With r2SCAN+rVV10, we obtain for Hf4Nb8TlSi12Sb8Te4 (Cmmm, no. 65) a volume of the conventional unit cell (Z = 2) of 1498 Å³.
Calculations on InGaP2 (Pmn21, no. 31) with PBEsol yield a volume of the conventional unit cell of 180.8 Å³ and a number of formula units Z of 2.
Calculations on Ga4SeS3 (Cm, no. 8) with rVV10 yield a volume of the conventional unit cell of 373.2 Å³, a number of formula units Z of 2 and a volume per atom of 23.32 Å³.
With vdW-DF2, we obtain for PdNb2S3Se3 (Cm, no. 8) a volume of the conventional unit cell (Z = 2) of 423.5 Å³.